Calculated properties

RaGdCl5 in C2/c by r²SCAN+rVV10 => J_s 0.44 T
Mn2Co3Ge in Cmmm by r²SCAN => J_s 1.57 T, spin polarisation at the Fermi level 34 %
TiTa2Se2S4 in P3m1 by r²SCAN+rVV10 => J_s 0.087 T, spin polarisation at the Fermi level -56 %
Cu2(HF)2(HF2)F2 in C2/c by r²SCAN+U => J_s 0.092 T
Cs4Ag3F10 in I4/mmm by r²SCAN => J_s 0.039 T, spin polarisation at the Fermi level -8 %
Y5Rh2Ga in I4/mcm by r²SCAN => J_s 0.033 T, spin polarisation at the Fermi level 6 %
MnIrGe in P-62m by r²SCAN => J_s 1.04 T, spin polarisation at the Fermi level -16 %
La2Mn2Fe15 in R-3m by r²SCAN => J_s 1.89 T, spin polarisation at the Fermi level -58 %
Ba5NiAg in C2/c by r²SCAN => J_s 0.011 T, spin polarisation at the Fermi level 23 %
Rb2InPuBr6 in P2_1/c by r²SCAN+U => J_s 0.15 T
Ti4ZnBi2 in I4/mcm by r²SCAN => J_s 0.41 T, spin polarisation at the Fermi level -25 %
K4PaPu3S8 in R-3m by r²SCAN+rVV10 => J_s 0.46 T, spin polarisation at the Fermi level 100 %
EuNp4N5 in R-3m by r²SCAN => J_s 0.47 T, spin polarisation at the Fermi level 6 %
UCoP2 in P4/nmm by r²SCAN => J_s 0.47 T, spin polarisation at the Fermi level 70 %
Sc6CP2 in P2_1/c by r²SCAN => J_s 0.11 T, spin polarisation at the Fermi level 10 %
Fr2Cu3ZrF12 in R-3m by r²SCAN => J_s 0.038 T
Ni2Pd6Au3 in P-1 by r²SCAN => J_s 0.22 T, spin polarisation at the Fermi level -51 %
TiNb5Co6 in Immm by r²SCAN => J_s 0.71 T, spin polarisation at the Fermi level 45 %
Ca3Ir3Si8 in F-43m by r²SCAN => J_s 0.022 T, spin polarisation at the Fermi level 17 %
Sc3CBi in Cmmm by r²SCAN => J_s 0.028 T, spin polarisation at the Fermi level 5 %
Na2MgMn2O6 in R-3 by r²SCAN+U => J_s 0.58 T
Na2Cl3F6 in C2/c by r²SCAN => J_s 0.060 T
Eu(NO3)3 in P2_1/c by r²SCAN+rVV10 => J_s 0.42 T
ScRu3Al2 in Cmmm by r²SCAN => J_s 0.063 T, spin polarisation at the Fermi level -12 %
Li2ScPuSe4 in P2/m by r²SCAN => J_s 0.32 T
Ba4Ni in Fdd2 by r²SCAN => J_s 0.006 T, spin polarisation at the Fermi level -34 %
Ti12Ga3Ge in Pmmm by r²SCAN => J_s 0.060 T, spin polarisation at the Fermi level 14 %
La2Ni3Al5 in Ibam by r²SCAN => J_s 0.010 T, spin polarisation at the Fermi level -2 %
CrFe3Rh12 in P4/mmm by r²SCAN => J_s 0.58 T, spin polarisation at the Fermi level -22 %
Ta4FeNi in P4/mcc by r²SCAN => J_s 0.099 T, spin polarisation at the Fermi level -1 %
MnFeSi2 in P2_1 by r²SCAN => J_s 0.81 T, spin polarisation at the Fermi level -68 %
MgZr5Sn3 in P6_3/mcm by r²SCAN => J_s 0.024 T, spin polarisation at the Fermi level 13 %